| formula | symmetry | case | functional | theoretical Eg [eV] |
|---|---|---|---|---|
| AlGaNP | P1, #1 | +0.75% uniaxial strain parallel to [100] | mBEEF | 0.00 |